DFT results

Within r2SCAN, ScPd8Sn2 [Immm] is found to have an unscreened Drude plasma energy of 4.61 eV, a minimum unscreened plasma energy over polarizations of 3.87 eV, a plasmonic quality factor −ε_1/ε_2 at 633 nm of 0.22, a solar absorptance at zero transmittance of 40 %, a visible transmittance T_vis at a film thickness of 10 nm of 24 % and a hyperbolic spectral bandwidth Δ(ħω) of 0.00 eV.
Sr3ScV2O9 [P-3m1] was studied in r2SCAN+U, where its unscreened Drude plasma energy equals 1.55 eV, its lowest plasmon energy ħω_pl equals 0.97 eV, its width of the transparency window above the plasmon equals 1.48 eV, its solar absorptance at zero transmittance equals 79 %, its visible transmittance T_vis at a film thickness of 10 nm equals 87 % and its absorptive part ε_2 of the interband dielectric function averaged from 800 to 2500 nm equals 1.6.
Within r2SCAN, Y2AgAu2 [P4/mbm] is found to have an unscreened Drude plasma energy of 4.28 eV, a minimum unscreened plasma energy over polarizations of 4.16 eV, a lowest plasmon energy ħω_pl of 11.15 eV, a plasmonic quality factor −ε_1/ε_2 at 633 nm of 0.88, a solar absorptance at zero transmittance of 37 % and a visible transmittance T_vis at a film thickness of 10 nm of 45 %.
Within r2SCAN, tI32-BaGe3 is found to have an unscreened Drude plasma energy of 4.48 eV, a minimum unscreened plasma energy over polarizations of 2.02 eV, a lowest plasmon energy ħω_pl of 12.56 eV, a plasmonic quality factor −ε_1/ε_2 at 633 nm of 0.15 and a solar absorptance at zero transmittance of 38 %.
Within r2SCAN+rVV10, 1T-palladium disulfide [P-3m1] is found to have an unscreened Drude plasma energy of 2.35 eV, a solar absorptance at zero transmittance of 41 %, a visible transmittance T_vis at a film thickness of 10 nm of 16 %, a hyperbolic spectral bandwidth Δ(ħω) of 0.00 eV and an absorptive part ε_2 of the interband dielectric function averaged from 800 to 2500 nm of 33.
Within r2SCAN, Mn2CuAl [P4mm] is found to have an unscreened Drude plasma energy of 4.09 eV, a minimum unscreened plasma energy over polarizations of 3.48 eV, a lowest plasmon energy ħω_pl of 15.80 eV, a solar absorptance at zero transmittance of 43 %, a visible transmittance T_vis at a film thickness of 10 nm of 27 % and a hyperbolic spectral bandwidth Δ(ħω) of 0.00 eV.
Within r2SCAN, Ta2PdGa3 [P63/mmc] is found to have an unscreened Drude plasma energy of 3.19 eV, a minimum unscreened plasma energy over polarizations of 2.74 eV, a lowest plasmon energy ħω_pl of 17.84 eV, a solar absorptance at zero transmittance of 45 %, a visible transmittance T_vis at a film thickness of 10 nm of 22 % and a hyperbolic spectral bandwidth Δ(ħω) of 0.00 eV.
Pd4CuBi [C2/m] was studied in r2SCAN, where its unscreened Drude plasma energy equals 5.25 eV, its minimum unscreened plasma energy over polarizations equals 4.30 eV, its plasmonic quality factor −ε_1/ε_2 at 633 nm equals 0.41, its solar absorptance at zero transmittance equals 35 %, its visible transmittance T_vis at a film thickness of 10 nm equals 26 % and its hyperbolic spectral bandwidth Δ(ħω) equals 0.00 eV.
Sr2Au3Al [Fmmm] was studied in r2SCAN, where its unscreened Drude plasma energy equals 4.37 eV, its minimum unscreened plasma energy over polarizations equals 3.25 eV, its lowest plasmon energy ħω_pl equals 8.11 eV, its plasmonic quality factor −ε_1/ε_2 at 633 nm equals 0.76, its solar absorptance at zero transmittance equals 34 % and its visible transmittance T_vis at a film thickness of 10 nm equals 41 %.
Within r2SCAN, Ta2AgAl3 [P63/mmc] is found to have an unscreened Drude plasma energy of 2.58 eV, a minimum unscreened plasma energy over polarizations of 2.03 eV, a lowest plasmon energy ħω_pl of 18.92 eV, a solar absorptance at zero transmittance of 46 %, a visible transmittance T_vis at a film thickness of 10 nm of 19 % and a hyperbolic spectral bandwidth Δ(ħω) of 0.00 eV.
Within r2SCAN, NiGaSb [F-43m] is found to have an unscreened Drude plasma energy of 5.89 eV, a lowest plasmon energy ħω_pl of 15.85 eV, a solar absorptance at zero transmittance of 41 %, a visible transmittance T_vis at a film thickness of 10 nm of 12 % and an absorptive part ε_2 of the interband dielectric function averaged from 800 to 2500 nm of 16.
Within r2SCAN, HfZrPt [P4/mmm] is found to have an unscreened Drude plasma energy of 4.98 eV, a minimum unscreened plasma energy over polarizations of 4.49 eV, a lowest plasmon energy ħω_pl of 12.84 eV, a plasmonic quality factor −ε_1/ε_2 at 633 nm of 0.01, a solar absorptance at zero transmittance of 39 % and a visible transmittance T_vis at a film thickness of 10 nm of 19 %.
Ba2PdZn4Ga3 [P-4m2] was studied in r2SCAN, where its unscreened Drude plasma energy equals 4.31 eV, its minimum unscreened plasma energy over polarizations equals 2.97 eV, its lowest plasmon energy ħω_pl equals 10.97 eV, its plasmonic quality factor −ε_1/ε_2 at 633 nm equals 0.32, its solar absorptance at zero transmittance equals 38 % and its visible transmittance T_vis at a film thickness of 10 nm equals 28 %.
Within r2SCAN, HfZr2B6 [P6/mmm] is found to have an unscreened Drude plasma energy of 4.60 eV, a minimum unscreened plasma energy over polarizations of 4.47 eV, a lowest plasmon energy ħω_pl of 21.13 eV, a solar absorptance at zero transmittance of 45 %, a visible transmittance T_vis at a film thickness of 10 nm of 21 % and a hyperbolic spectral bandwidth Δ(ħω) of 0.00 eV.
YZn3Si [I4mm] was studied in r2SCAN, where its unscreened Drude plasma energy equals 4.20 eV, its minimum unscreened plasma energy over polarizations equals 2.96 eV, its lowest plasmon energy ħω_pl equals 14.43 eV, its solar absorptance at zero transmittance equals 44 %, its visible transmittance T_vis at a film thickness of 10 nm equals 20 % and its hyperbolic spectral bandwidth Δ(ħω) equals 0.11 eV.
Ir2TaSi [Cmcm] was studied in r2SCAN, where its unscreened Drude plasma energy equals 3.74 eV, its minimum unscreened plasma energy over polarizations equals 2.90 eV, its lowest plasmon energy ħω_pl equals 23.51 eV, its solar absorptance at zero transmittance equals 47 %, its visible transmittance T_vis at a film thickness of 10 nm equals 16 % and its hyperbolic spectral bandwidth Δ(ħω) equals 0.00 eV.